| compound | space group | theory | result |
|---|---|---|---|
| Cu23NiO24 | P-1 | r2SCAN+U | maximum local moment m_max 0.65 μ_B; magnetization 0.02 T; magnetic energy difference ΔE = E_other − EFM (lowest-energy other order) -33 meV per magnetic atom |
| KHCl2 | P21/m | BEEF-vdW | lowest zone-center optical phonon frequency (negative if imaginary) 31.49 1/cm |